Task: estimate the PET-OMat-S (machine-learned potential) result for Ge5 Si1 Sn2 [Ima2, no. 46].
Answer: cell volume 846.9 Å³ and number of formula units Z 4

Q: What does DFT-LDA give for Al2 Ga2 N3 Sb1 [Pm, no. 6]?
A: The cell volume V is 114.4 Å³ and the number of atoms in the cell is 8.

Task: estimate the r²SCAN+U result for F10 Mn3 Pd2 [Pbcn, no. 60].
Answer: cell volume V 796.2 Å³ and number of atoms in the cell 60

Q: What does DFT (PBEsol) give for Ga2InN3 [P-3m1]?
A: The cell volume V is 62.74 Å³ and the number of atoms in the cell is 6.

Q: What does DFT (r2SCAN) give for ordered Mg1.5Zn1.5La [R3m, no. 160]?
A: The unit cell volume (hexagonal axes) is 551.5 Å³, the number of atoms in the cell is 24 and the volume per atom is 22.98 Å³.

Task: estimate the DFT (PBEsol) result for Al6 As4 Ga1 In1 P4 [Imm2, no. 44].
Answer: unit cell volume (32 atoms) 710.4 Å³

Task: estimate the r²SCAN+D4 result for potassium triniobate [Cmcm, no. 63].
Answer: unit-cell volume 719.5 Å³ and number of atoms in the cell 48

Task: estimate the DFT (r2SCAN) result for Mg3ZnTe4 [P-43m].
Answer: unit cell volume 259.6 Å³ and number of formula units Z 1

Task: estimate the r²SCAN+U result for O5 V1 Zn3 [Cmcm, no. 63].
Answer: unit cell volume (36 atoms) 410.4 Å³

Q: What does r²SCAN+rVV10 give for S11 Sc7 Zr2 [C2/m, no. 12]?
A: The unit cell volume is 2274 Å³ and the number of atoms in the cell is 120.

Task: estimate the MEAM (force field) result for Fe3 Mn2 [Fmmm, no. 69].
Answer: volume of the unit cell 238.9 Å³ and number of atoms in the cell 20

Q: What does DFT (PBE) give for O6 Si2 Sn1 [C2, no. 5]?
A: The volume of the unit cell is 267.4 Å³, the number of formula units Z is 2 and the volume per atom is 14.85 Å³.

Q: What does hybrid DFT (HSE06) give for Cs2ThTe3 [C2/m]?
A: The volume of the conventional unit cell (24 atoms) is 1107 Å³ and the volume per atom is 46.13 Å³.

Q: What does DFT (PBE) give for lanthanum monoxide [F-43m, no. 216]?
A: The unit cell volume (8 atoms) is 182.8 Å³ and the volume per atom is 22.86 Å³.

Task: estimate the PET-OMat-S (machine-learned potential) result for L12 NiAu3 [Pm-3m].
Answer: unit-cell volume 64.64 Å³, number of atoms in the cell 4 and volume per atom 16.16 Å³

Q: What does PBE+D3 give for C1 O4 Si1 [P2_1, no. 4]?
A: The unit cell volume is 120.0 Å³ and the number of formula units Z is 2.

Q: What does DFT (PBEsol) give for Al4 C5 Hf2 [R-3m, no. 166]?
A: The conventional cell volume (hexagonal axes) is 386.1 Å³ and the number of formula units Z is 3.

Q: What does rev-vdW-DF2 give for HfBr4 [P-43m]?
A: The volume of the unit cell (5 atoms) is 189.1 Å³.

Task: estimate the hybrid DFT (HSE06) result for Hf1 Pd2 Pt1 [I4/mmm, no. 139].
Answer: unit cell volume 128.0 Å³, number of formula units Z 2 and volume per atom 16.00 Å³

Q: What does SOGGA give for B4 V1 Zr2 [Immm, no. 71]?
A: The cell volume V is 150.3 Å³, the number of atoms in the cell is 14 and the volume per atom is 10.74 Å³.

Q: What does PBE+D3(BJ) give for Br1 P1 Pt2 [R3m, no. 160]?
A: The cell volume V (hexagonal axes) is 236.9 Å³, the number of atoms in the cell is 12 and the volume per atom is 19.74 Å³.

Q: What does vdW-DF2 give for Cu1 Y1 [Pm-3m, no. 221]?
A: The cell volume (2 atoms) is 44.84 Å³ and the volume per atom is 22.42 Å³.

Task: estimate the r²SCAN+rVV10 result for titanium diselenide [Fd-3m, no. 227].
Answer: volume of the unit cell (Z = 16) 1060 Å³ and volume per atom 22.08 Å³

Task: estimate the DFT (r2SCAN) result for Ge1 Rh2 Zr2 [C2/c, no. 15].
Answer: conventional cell volume (Z = 4) 347.2 Å³

Q: What does r²SCAN+rVV10 give for Sc2 Se4 Sr1 [Cmcm, no. 63]?
A: The volume of the unit cell (Z = 4) is 685.7 Å³ and the volume per atom is 24.49 Å³.

Q: What does DFT (r2SCAN) give for Ge1 Li2 Se4 Th1 [P2/m, no. 10]?
A: The volume of the conventional unit cell (Z = 1) is 189.8 Å³.

Task: estimate the EAM (force field) result for Fe8 Ta1 W3 [P3m1, no. 156].
Answer: unit cell volume (12 atoms) 154.3 Å³

Q: What does DFT (r2SCAN) give for C15 CaAl2?
A: The unit cell volume (Z = 8) is 508.6 Å³.

Q: What does DFT (r2SCAN) give for Cl1 Eu2 H3 [P-3m1, no. 164]?
A: The volume of the conventional unit cell is 94.56 Å³ and the number of formula units Z is 1.

Q: What does DFT (r2SCAN) give for Hf1 Tc2 W1 [Fm-3m, no. 225]?
A: The volume of the unit cell (Z = 4) is 255.5 Å³ and the volume per atom is 15.97 Å³.

Q: What does GFN1-xTB (tight binding) give for NbWSe2S2 [P3m1]?
A: The volume of the conventional unit cell is 105.5 Å³ and the number of formula units Z is 1.

Task: estimate the r²SCAN+U result for O5 Ta1 V1 [Pnma, no. 62].
Answer: unit cell volume 460.6 Å³ and number of formula units Z 4